Within r²SCAN, tetragonal BaCu₂As₂ in P4/mmm, No. 123 is found to have a min. optical phonon freq. at Γ (imag. as negative) of 80.92 cm⁻¹, an e-ph resistivity at room temperature (I ∥ ab) of 24.12 μΩ-cm, a phonon-limited resistivity along the c axis at room temperature of 32.84 μΩ-cm, a λ of 0.457 and a conduction-electron mean free path at room temperature of 6.955 nm.

hexagonal YTlSSe in P6̄m2, No. 187 was studied in GGA-PBEsol, where its min. optical phonon freq. at Γ (imag. as negative) equals 35.36 cm⁻¹, its mean electronic dielectric constant ε_∞ equals 8.186, its mean long-wavelength refractive index equals 2.861 and its optical anisotropy Δn (n_e − n_o) equals 0.142.